* Al7InN8 (#8), small electron polaron: r2SCAN (remark: no self-trapped carrier was found) trapping energy 0.00 eV